First-principles data

We ran r2SCAN with HSE06 band edges on indium at the tin position in tetragonal Ba3 Sn2 in #96 and found that its (+1/0) CTL above the VBM is 0.24 eV, its (+1/0) CTL below the CBM is 0.51 eV, its (0/-1) CTL above the VBM is 0.41 eV and its (0/-1) CTL below the CBM is 0.34 eV. We ran HSE06 hybrid DFT on zirconium at the niobium position in glassy NbO (atomic ratio Nb:O = 28.6:71.4) (mean value for the sites sampled) (remark: this method missed its lab check; a learned potential made the glass) and found that its vertical charge transition level above the VBM, charge 0 to -1 is 2.86 eV and its E_c − E_vert(0→-1) is 1.45 eV. We ran r2SCAN + SOC on monoclinic Bi1 Ca1 Se4 Y1 in #10 and found that its σ/τ (undoped, best-conducting axis, 600 K) is 4.1e-05 ×10¹⁸ per Ω m s, its σ/τ (undoped, best-conducting axis, 900 K) is 0.0057 ×10¹⁸ per Ω m s, its undoped electrical conductivity normalised by relaxation time τ (second principal axis, 600 K) is 3.7e-05 ×10¹⁸ per Ω m s, its undoped electrical conductivity normalised by relaxation time τ (second principal axis, 900 K) is 0.0048 ×10¹⁸ per Ω m s, its undoped σ/τ along the least conducting axis at 600 K is 1.6e-05 ×10¹⁸ per Ω m s and its undoped σ/τ along the least conducting axis at 900 K is 0.0017 ×10¹⁸ per Ω m s. We ran DFT (PBEsol) on orthorhombic Ge3 Y1 in #63 and found that its volume is 20.0 Å³ per atom. We ran HSE06 + SOC on electrons in BaSr3Bi4O12 in P1 and found that its peak relaxation-time-normalized power factor at 300 K with S at least 100 μV K⁻¹ in absolute value is 2.5 ×10¹⁰ W/(m K² s) and its peak relaxation-time-normalized power factor at 600 K with S at least 100 μV K⁻¹ in absolute value is 18 ×10¹⁰ W/(m K² s). We ran r2SCAN+rVV10 on trigonal Cs2 La1 Lu1 S4 in #164 and found that its hull distance is 28 meV atom⁻¹, its cohesive energy E_c is 4.97 eV/atom and its D_calc is 4.94 g/cm³. We ran r2SCAN meta-GGA on monoclinic Hf1 Nb1 Ti1 in #12 and found that its avg. Bader charge (Hf) is 0.56 e, its avg. Bader charge (Ti) is 0.64 e and its avg. Bader charge (Nb) is -1.19 e. We ran r2SCAN meta-GGA on a (013)-oriented orthorhombic La3 O4 Se3 Sr1 surface in #38 (outermost layer 2 O, subsurface Se) and found that its vacuum work function is 4.17 eV.